First-principles data

Within DFT-r2SCAN, a neutral Sb vacancy in NdPdSb in P63/mmc (Sb-rich) (remark: Another defect let the crystal relax to a form that is 7 meV per atom lower, so the crystal may be unstable, though in a metal so small a gain may come from the sampling of k-points) is found to have an E_f (unrelaxed) of 3.88 eV and a change in total magnetic moment excluding 4f moments of 0.0 μB.
BaRuSi in Cmcm was studied in r2SCAN+rVV10, where its calculated band-gap energy equals 0.00 eV.
Na₂MgSc₂Te₅ in P3m1 (temperature: 300) was studied in r2SCAN+rVV10, where its highest principal lattice thermal conductivity (LTC) at 300 K from an r2SCAN phonon BTE calculation equals 2.18 W/(m K), its isotopically pure average lattice thermal conductivity at 300 K (r2SCAN, BTE) equals 1.69 W/(m K), its four-phonon contribution to the total scattering rate of heat-carrying phonons at 300 K (BTE, r2SCAN) equals 17.0 %, its phonon mean free path at 50% cumulative lattice thermal conductivity at 300 K (BTE, r2SCAN) equals 10.3 nm, its lattice contribution to the thermal conductivity along a at 300 K (Boltzmann transport, r2SCAN functional) equals 2.18 W/(m K) and its lattice thermal conductivity along the b axis at 300 K (BTE, r2SCAN) equals 2.18 W/(m K).
CeBS₃ in Pna2₁ (for T = 600 K) was studied in DFT-r2SCAN, where its 3rd-order/2nd-order force ratio in percent for thermal displacements with classical statistics equals 23, its 4ph percentage of the scattering rate of heat-carrying modes equals 15 and its wave-like tunneling share of κL in percent equals 31.
CsTl₂InCl₆ in R3̄ was studied in r2SCAN+rVV10, where its mean energy of the filled indium 5s states measured from the valence band edge equals -6.25 eV, its number of electrons in occupied 5p states per In atom equals 1.4, its number of electrons in occupied 3p states per Cl atom equals 5.5 and its mean energy of the filled chlorine 3p states measured from the valence band edge equals -1.46 eV.
Within r2SCAN+rVV10, RbCuCl3 in C2/c is found to have a spacing between the uppermost valence band and the next one of like spin of 0.00 eV.
BiCu₂O₄ in Fddd was studied in DFT-HSE06, where its calculated band-gap energy equals 0.00 eV.
C28H12F4N4O2S2 in P-1 was studied in r2SCAN+rVV10, where its mean Bader effective charge QB of C equals 0.30 e, its mean Bader effective charge QB of H equals 0.08 e, its mean Bader effective charge QB of O equals -1.15 e, its mean Bader effective charge QB of N equals -1.22 e, its mean Bader effective charge QB of S equals 0.28 e and its mean Bader effective charge QB of F equals -0.67 e.